Calculated properties

According to r2SCAN, Zr₂Se (C2/m, #12) has a bare plasma frequency ωpl of 1.98 eV, an rms Fermi velocity ⟨v_F²⟩^(1/2) of 2.10 ×10⁵ m/s, a figure of merit ρ0λ of 30.8 ×10⁻¹⁶ Ω m², a smallest principal plasma frequency of 1.42 eV, a largest principal plasma frequency of 2.58 eV and a ρλ along the most favorable axis of 20.3 ×10⁻¹⁶ Ω m². At the r2SCAN level, V₂Mn₃Ga (Cmmm, #65) shows a bare plasma frequency ωpl of 3.81 eV, an rms Fermi velocity ⟨v_F²⟩^(1/2) of 4.36 ×10⁵ m/s, a figure of merit ρ0λ of 16.5 ×10⁻¹⁶ Ω m², a smallest principal plasma frequency of 3.71 eV, a largest principal plasma frequency of 3.87 eV and a ρλ along the most favorable axis of 15.0 ×10⁻¹⁶ Ω m². According to r2SCAN, Ni₁₀Ga₆B (P-31m, #162) has a bare plasma frequency ωpl of 3.91 eV, an rms Fermi velocity ⟨v_F²⟩^(1/2) of 4.23 ×10⁵ m/s, a figure of merit ρ0λ of 14.2 ×10⁻¹⁶ Ω m², a smallest principal plasma frequency of 3.75 eV, a largest principal plasma frequency of 4.19 eV and a ρλ along the most favorable axis of 12.1 ×10⁻¹⁶ Ω m². At the r2SCAN level, Nb₆PdPt (Pm-3, #200) shows a bare plasma frequency ωpl of 2.79 eV, an rms Fermi velocity ⟨v_F²⟩^(1/2) of 2.33 ×10⁵ m/s and a figure of merit ρ0λ of 16.3 ×10⁻¹⁶ Ω m². According to r2SCAN, AgZn₂In (Cm, #8) has a bare plasma frequency ωpl of 8.40 eV, an rms Fermi velocity ⟨v_F²⟩^(1/2) of 13.5 ×10⁵ m/s, a figure of merit ρ0λ of 9.77 ×10⁻¹⁶ Ω m², a smallest principal plasma frequency of 6.50 eV, a largest principal plasma frequency of 9.24 eV and a ρλ along the most favorable axis of 8.34 ×10⁻¹⁶ Ω m². At the r²SCAN+rVV10 level, Ba₂NiRh (R3m, #160) shows a bare plasma frequency ωpl of 2.22 eV, an rms Fermi velocity ⟨v_F²⟩^(1/2) of 4.42 ×10⁵ m/s, a figure of merit ρ0λ of 46.2 ×10⁻¹⁶ Ω m², a smallest principal plasma frequency of 1.53 eV, a largest principal plasma frequency of 2.50 eV and a ρλ along the most favorable axis of 35.9 ×10⁻¹⁶ Ω m². At the r2SCAN level, MgCu2Ga3 (Immm) shows a bare plasma frequency ωpl of 6.05 eV, an rms Fermi velocity ⟨v_F²⟩^(1/2) of 8.70 ×10⁵ m/s, a figure of merit ρ0λ of 12.4 ×10⁻¹⁶ Ω m², a smallest principal plasma frequency of 5.18 eV, a largest principal plasma frequency of 7.14 eV and a ρλ along the most favorable axis of 9.28 ×10⁻¹⁶ Ω m². At the r2SCAN level, Zr₃Co₂ (Immm, #71) shows a bare plasma frequency ωpl of 3.48 eV, an rms Fermi velocity ⟨v_F²⟩^(1/2) of 2.96 ×10⁵ m/s, a figure of merit ρ0λ of 12.7 ×10⁻¹⁶ Ω m², a smallest principal plasma frequency of 3.28 eV, a largest principal plasma frequency of 3.59 eV and a ρλ along the most favorable axis of 11.4 ×10⁻¹⁶ Ω m².